orthorhombic K₂SiAs₂ (space group Ibam, No. 72) by HSE06 => theoretical smallest valence-to-conduction band separation at the same k-point 2.08 eV, theoretical Eg (with SOC) 1.72 eV
NbBr5 (space group P-1) by r2SCAN-L => theoretical smallest valence-to-conduction band separation at the same k-point 1.73 eV
C15H11ClN4 (space group P-1) by HSE06 => theoretical smallest valence-to-conduction band separation at the same k-point 2.84 eV, theoretical Eg (with SOC) 2.82 eV
orthorhombic Rb₂AgBr₃Cl (space group Amm2, No. 38) by HSE06 => theoretical smallest valence-to-conduction band separation at the same k-point 1.38 eV